Calculated properties

- ZnIn$_{4}$As$_{4}$S [R3m, #160]: PET-OMat-S (machine-learned potential) cell volume V (hexagonal axes, Z = 3) 839.7 Å³, volume per atom 27.99 Å³
- Na$_{2}$BeGeAs$_{2}$ [P3m1, #156]: SCAN conventional cell volume (Z = 1) 127.3 Å³
- TiV$_{6}$Mn$_{2}$ [C2/m, #12]: HSE06 volume of the unit cell (Z = 2) 228.2 Å³, volume per atom 12.68 Å³
- Cu$_{4}$PtAl$_{5}$ [P4/mmm, #123]: HSE06 unit cell volume 135.9 Å³, number of formula units Z 1